Q: What does r²SCAN give for Ni7As2Te [I4/mmm]?
A: The cell volume is 261.0 Å³, the number of atoms in the cell is 20 and the volume per atom is 13.05 Å³.

Task: estimate the MACE-MPA-0 (machine-learned potential) result for Zr6C2O [P-31m].
Answer: cell volume (9 atoms) 151.1 Å³